Computed values

wurtzite BP was studied in PBEsol on HSE06 bands + SOC, where its hole mobility at 300 K (along c) equals 1647 cm²/(V s). In experiments on BP (F-43m), the hole mobility is 70 cm²/(V s) (300 K).